Simulation summary

Ba2GeTe2F2 [P-4m2] | r2SCAN | refractive indices for light polarised (across c): 2.682 | refractive indices for light polarised (along c): 2.238
Sn₃ZnBa [I4mm] | r2SCAN | states at the Fermi level: 0.35 per eV per atom
scandium dihydrogen phosphate [R3c] | r2SCAN | energy above hull: 0.0 meV/atom | cohesive energy: 4.87 eV/atom | density: 2.16 g/cm³
Ir₂VTi₃ [P3̄m1] | r2SCAN + SOC | spin magnetisation: 0.12 T